GaRh3La2 (R-3m); r²SCAN; absorption cross section per unit volume of a small sphere in water from 400 to 700 nm 12 μm²/μm³; absorption cross section per unit volume of a small sphere in water from 700 to 1350 nm 4.3 μm²/μm³
SrLaCrO4 (I4mm); r2SCAN + spin-orbit coupling; Cr orbital magnetic moment (spin quantization axis along c) -0.022 Bohr magnetons; Cr orbital moment for magnetization along [1 −1 0] -0.024 Bohr magnetons